Computed values

triclinic Ga(PHS3)(SH) [P1]
functional: r2SCAN+rVV10
H–S nearest-neighbor distance: 1.35 Å
P–S nearest-neighbor distance: 2.10 Å
Ga–S nearest-neighbor distance: 2.23 Å

SrPt4Tl [F-43m]
functional: r²SCAN
nearest-neighbour spacing d(Pt–Pt): 2.72 Å
Pt–Tl nearest-neighbor distance: 3.20 Å
Sr–Pt nearest-neighbor distance: 3.21 Å

CaMg3Ge2 [C2/m]
functional: r²SCAN
nearest-neighbour spacing d(Ge–Ge): 2.58 Å
Mg–Ge nearest-neighbor distance: 2.69 Å
Ca–Ge nearest-neighbor distance: 3.14 Å

orthorhombic Ti3CP [Cmcm]
functional: r²SCAN
Ti–C nearest-neighbor distance: 2.09 Å
Ti–P nearest-neighbor distance: 2.48 Å

tetragonal TlCePa2O8 [I-4m2]
functional: r²SCAN
Pa–O nearest-neighbor distance: 2.30 Å
Ce–O nearest-neighbor distance: 2.37 Å
Tl–O nearest-neighbor distance: 2.46 Å

monoclinic LaCuAu2 [C2/c]
functional: r²SCAN
Cu–Au nearest-neighbor distance: 2.59 Å
La–Au nearest-neighbor distance: 3.12 Å

monoclinic NiCr5S8 [P2/m]
functional: r²SCAN
Cr–S nearest-neighbor distance: 2.34 Å
Ni–S nearest-neighbor distance: 2.40 Å

monoclinic K2Cu2PaSe4 [C2/m]
functional: r2SCAN+rVV10
Cu–Se nearest-neighbor distance: 2.46 Å
Pa–Se nearest-neighbor distance: 2.86 Å
K–Se nearest-neighbor distance: 3.26 Å

orthorhombic K5TaO4Cl2 [Amm2]
functional: r²SCAN
Ta–O nearest-neighbor distance: 1.86 Å
K–O nearest-neighbor distance: 2.67 Å
K–Cl nearest-neighbor distance: 3.00 Å

tetragonal Sc4NbGa3 [I4/mcm]
functional: r²SCAN
nearest-neighbour spacing d(Ga–Ga): 2.62 Å
nearest-neighbour spacing d(Nb–Nb): 2.62 Å
Nb–Ga nearest-neighbor distance: 2.77 Å
Sc–Ga nearest-neighbor distance: 2.87 Å

orthorhombic FePd5Cu2 [Fmm2]
functional: r²SCAN
nearest-neighbour spacing d(Pd–Pd): 2.63 Å
Fe–Pd nearest-neighbor distance: 2.65 Å
Pd–Cu nearest-neighbor distance: 2.65 Å

monoclinic Sc8NiGa2 [C2/m]
functional: r²SCAN
Sc–Ni nearest-neighbor distance: 2.61 Å
Sc–Ga nearest-neighbor distance: 2.80 Å